| Crystal | Symmetry | System | Method | Remark | Result |
|---|---|---|---|---|---|
| Cu1 Tl5 Y1 | #123 | on the lattice of YCuIn5 | DFT-r2SCAN | - | average nearest-neighbor distance 2.901 Å; average distance from the Tl site to the atoms in its nearest-neighbour shell 3.168 Å |
| As1 Cr1 Ni6 | #123 | on the lattice of CrNi6Sb | DFT-r2SCAN | - | average nearest-neighbor distance 2.547 Å; mean distance d_avg of the 12 nearest atoms from the As site 2.550 Å |
| Al1 Ca2 F8 | #12 | +1.5% shear strain between [100] and [010] | DFT-r2SCAN | - | average nearest-neighbor distance 1.978 Å; shortest bond length from F to its first coordination sphere 1.779 Å; maximum distance from F to its first-shell neighbors 2.372 Å |
| (101̄0)-oriented Sc1 Zn2 surface | #194 | 4.5 Å film | DFT-r2SCAN | - | average nearest-neighbor distance 2.698 Å; film thickness (nucleus to nucleus) 3.422 Å; minimum distance between any two atoms 2.518 Å |
| Al1 Cd3 Zn2 | #65 | - | DFT-r2SCAN | doubtful: two programs disagree under PBEsol | average nearest-neighbor distance 2.735 Å |
| Be3 S5 Se1 Zn3 | #156 | +2% biaxial strain in the (0001) plane, other dimensions held | DFT-r2SCAN | - | average nearest-neighbor distance 2.222 Å; shortest bond length from Zn to its first coordination sphere 2.317 Å; maximum distance from Zn to its first-shell neighbors 2.386 Å |
| (110)-oriented CsCl-type SmTl surface | - | 8.2 Å film | DFT-PBEsol | doubtful: the cells may differ in a second way, such as a distortion that only some of them made, so their differences needn't come from the stated change | average nearest-neighbor distance 3.334 Å; film thickness (nucleus to nucleus) 5.455 Å; minimum distance between any two atoms 3.322 Å |
| Na3 Se4 V1 | #44 | on the lattice of Ag3VSe4 | DFT-PBEsol | - | average nearest-neighbor distance 2.429 Å; average distance from the Na site to the atoms in its nearest-neighbour shell 2.788 Å |
| Pb5 S2 Se1 Te2 | #107 | +3% biaxial strain in the (110) plane, other dimensions held | DFT-r2SCAN | - | average nearest-neighbor distance 2.928 Å; shortest bond length from Te to its first coordination sphere 3.099 Å; maximum distance from Te to its first-shell neighbors 3.796 Å |
| MnAg2 | C2/m | +1.5% biaxial strain in the (010) plane, other dimensions held | DFT-PBEsol | - | average nearest-neighbor distance 2.791 Å; shortest bond length from Ag to its first coordination sphere 2.813 Å; maximum distance from Ag to its first-shell neighbors 2.946 Å |